- CdSnO₂ (space group P4mm, no. 99): rVV10 cell volume V 71.73 Å³, number of atoms in the cell 4
- Ge3As4 (space group I-43d): r²SCAN conventional cell volume 648.9 Å³, number of formula units Z 4
- ZnNaSeH (space group R-3m, no. 166): PET-OMAD-S (machine-learned potential) unit cell volume (hexagonal axes, 24 atoms) 434.2 Å³
- Sc₂Si (space group P6₃/mmc, no. 194): PBEsol cell volume (Z = 2) 110.6 Å³
- CsO₃Cl (space group Pmn2₁, no. 31): MACE-MPA-0 (machine-learned potential) (remark: doubtful: it relaxed to a cell whose proportions differ from the given one's by over 8%) volume of the conventional unit cell 227.5 Å³, number of atoms in the cell 10
- Au₄ZrHfMg₂ (space group P4/mmm, no. 123): r²SCAN unit cell volume 148.5 Å³, number of formula units Z 1
- Co16CuSi15 (space group Fm-3m): r²SCAN unit-cell volume (128 atoms) 1341 Å³
- NbSc₂LaS₆ (space group P2₁/c, no. 14): r2SCAN+rVV10 conventional cell volume (Z = 8) 1702 Å³
- CsCl-type CsF (space group Pm-3m, no. 221): r2SCAN0 unit cell volume (2 atoms) 47.38 Å³
- AgCd2IO6 (space group R3): r²SCAN unit cell volume (hexagonal axes, Z = 3) 404.1 Å³
- PbLa3Te4 (space group Cmmm): r²SCAN unit cell volume (16 atoms) 553.2 Å³, volume per atom 34.58 Å³
- GaBa₃O₅ (space group Pnma, no. 62): r²SCAN volume of the conventional unit cell 636.5 Å³, number of atoms in the cell 36, volume per atom 17.68 Å³